Compound	Symmetry	Method	Result
PdHgCu3	C2/c	MACE-MPA-0 (machine-learned potential)	shear modulus (VRH average) 34.52 GPa; aggregate Young's modulus Y (VRH) 94.69 GPa; Voigt-Reuss-Hill Poisson ratio ν_VRH 0.371; speed of sound (longitudinal, polycrystalline) 3.850 km/s; transverse elastic wave velocity in the polycrystal 1.742 km/s; Debye temperature from elastic constants 239.7 K
MoAlF6	Fm-3m, cubic	MACE-MPA-0 (machine-learned potential)	shear modulus (VRH average) 43.26 GPa; aggregate Young's modulus Y (VRH) 113.9 GPa; elastic stiffness c11 267.4 GPa; elastic stiffness c12 21.00 GPa; elastic stiffness c44 17.55 GPa; Voigt-Reuss-Hill Poisson ratio ν_VRH 0.316
AgTaWMo	Cmm2, orthorhombic	EAM (force field)	shear modulus (VRH average) 75.38 GPa; aggregate Young's modulus Y (VRH) 199.6 GPa; Voigt-Reuss-Hill Poisson ratio ν_VRH 0.324; speed of sound (longitudinal, polycrystalline) 4.557 km/s; transverse elastic wave velocity in the polycrystal 2.325 km/s; Debye temperature from elastic constants 302.1 K
Fe3Co4Ge	P4/mmm, tetragonal	PET-OMat-S (machine-learned potential)	shear modulus (VRH average) 72.52 GPa; aggregate Young's modulus Y (VRH) 189.3 GPa; elastic stiffness c11 293.3 GPa; elastic stiffness c12 51.34 GPa; elastic stiffness c13 139.7 GPa; elastic stiffness c33 209.4 GPa
CdI2-type silicon(IV) sulfide	P-3m1, trigonal	rVV10	shear modulus (VRH average) 29.61 GPa; aggregate Young's modulus Y (VRH) 73.11 GPa; elastic stiffness c11 186.4 GPa; elastic stiffness c12 43.76 GPa; elastic stiffness c13 9.78 GPa; elastic stiffness c33 37.95 GPa
LiGaSTe	I2_12_12_1, orthorhombic	PET-OMAD-S (machine-learned potential)	shear modulus (VRH average) 17.52 GPa; aggregate Young's modulus Y (VRH) 45.08 GPa; Voigt-Reuss-Hill Poisson ratio ν_VRH 0.287; speed of sound (longitudinal, polycrystalline) 3.779 km/s; transverse elastic wave velocity in the polycrystal 2.066 km/s; Debye temperature from elastic constants 238.1 K
MnMoS4Cl	P4/nmm	r²SCAN+rVV10	shear modulus (VRH average) 13.96 GPa; aggregate Young's modulus Y (VRH) 36.15 GPa; highest spin magnetic moment among all atomic sites 3.760 Bohr magnetons; Voigt-Reuss-Hill Poisson ratio ν_VRH 0.295
Sr2MgH6	P-3m1, trigonal	GGA-PBEsol	shear modulus (VRH average) 40.77 GPa; aggregate Young's modulus Y (VRH) 95.55 GPa; elastic stiffness c11 101.8 GPa; elastic stiffness c12 15.48 GPa; elastic stiffness c13 26.10 GPa